Simulation summary

Crystal & Space group & Case & Functional & Remark & Result \\
\hline
Heusler Rh2CuSn & Fm-3m & (100) surface, terminated by 2 Rh over CuSn & r2SCAN & - & work function φ 4.2 eV \\
Na2ThP2 (sodium thorium phosphide) & P-3m1 & - & r2SCAN & - & basal-plane hole effective mass 1.1 m_0; hole effective mass along the c axis 1.5 m_0 \\
intermetallic PtCu3 & Pm-3m & Rh(Pt), 1 in 8 & vdW-DF2 & doubtful: it includes the strain energy of another functional's geometry & ΔE_sub 0.7 eV \\
Rb2Sc2SnS6 (rubidium scandium tin sulfide) & C2/m & 119Sn Mössbauer parameters & r2SCAN+rVV10 & - & isomer shift (IS) at the Sn site relative to CaSnO3 or SnO2 1.04 mm/s; Sn quadrupole splitting 0.15 mm/s; EFG Vzz (Sn) -1.75 ×10²¹ V/m²; EFG asymmetry parameter η at the Sn site 0.45 \\
AcFeN2 (actinium iron nitride) & P3121 & - & r2SCAN + spin-orbit coupling & - & Fe orbital moment for magnetization along the c axis 0.024 Bohr magnetons; mL(Fe) with spins along the a direction 0.025 Bohr magnetons \\
I4/mmm Ca4As2O(001)/Fm-3m PbSe(100) heterostructure & - & - & r2SCAN+rVV10 with HSE06 band edges & - & valence band discontinuity ΔEv (positive if higher in the film) -0.30 eV \\
BiSe2 (bismuth selenide) & C2/m & F(Se), site 4i at 0.35 0 0.39 & HSE06 & - & (+/0) thermodynamic transition level above the valence band edge 1.03 eV; donor ionization energy (+/0) 0.00 eV \\
Mo(110) coating on Zr-terminated orthorhombic perovskite-type CaZrO3(010) & - & - & r2SCAN+rVV10 with HSE06 band edges & - & n-type SBH 1.71 eV \\